Simulation summary

AgGa₂O₆Zr (P2/c, #13) by r2SCAN → density ρ 6.28 g/cm3, decomposition energy (negative if stable) 89 meV/atom, atomisation energy per atom 5.25 eV atom⁻¹, DOS(E_F) 0.11 per eV per atom
amorphous Hf53Zr47 oxynitride with 13% N by r²SCAN+rVV10 (remark: a learned potential made the glass) → density ρ 7.73 g/cm3
CaO₅PbSi (C2/c, #15) by r2SCAN → density ρ 5.67 g/cm3, decomposition energy (negative if stable) 25 meV/atom, atomisation energy per atom 5.33 eV atom⁻¹
CdIn4Sb4S (R3m) by r2SCAN → density ρ 5.42 g/cm3, decomposition energy (negative if stable) 37 meV/atom, atomisation energy per atom 2.70 eV atom⁻¹